DFT results

DFT (PBE) run on W4Al in I4/m finished: unit cell volume = 158.9 Å³, number of atoms in the cell = 10
rVV10 run on VWS3Se in P3m1 finished: unit cell volume (Z = 1) = 114.0 Å³
GFN1-xTB (tight binding) run on ordered Al0.3In0.1Ga0.6P in P1 finished: unit cell volume (20 atoms) = 447.8 Å³
DFT-LDA run on HfRh in Pm-3m finished: unit cell volume (2 atoms) = 32.92 Å³, volume per atom = 16.46 Å³
HSE06 hybrid DFT run on Cs2H2S in I4/mmm finished: unit cell volume = 275.9 Å³, number of atoms in the cell = 10
optPBE-vdW run on CaCoNiSi2 in I-4m2 finished: unit cell volume (10 atoms) = 153.6 Å³
r2SCAN meta-GGA run on La3YO6 in Cm finished: unit cell volume (Z = 2) = 313.6 Å³
r2SCAN meta-GGA run on chalcopyrite MgSnP2 finished: unit cell volume (Z = 4) = 399.5 Å³, volume per atom = 24.97 Å³
DFT (PBE) run on TlCl in Fm-3m finished: unit cell volume (8 atoms) = 278.0 Å³
revTPSS run on HfTaC in Pnma finished: unit cell volume (12 atoms) = 176.9 Å³
DFT (PBEsol) run on RbKCd2F6 in P4/mmm finished: unit cell volume = 169.5 Å³, number of formula units Z = 1
r2SCAN meta-GGA run on NbCrC in P4/nmm finished: unit cell volume (6 atoms) = 69.22 Å³